Simulation summary

Calculations on NbAs$_{2}$(20$\bar{1}$) [C2/m] deposited on B$_{4}$C(010) [Cm] with r2SCAN+rVV10 yield a shortest nearest-neighbour distance across the interface of 1.97 angstrom.

With r2SCAN+rVV10, we obtain for P63/mmc AuSn(0001) on R-3c Ga2O3(0001) a shortest nearest-neighbour distance across the interface of 2.28 angstrom.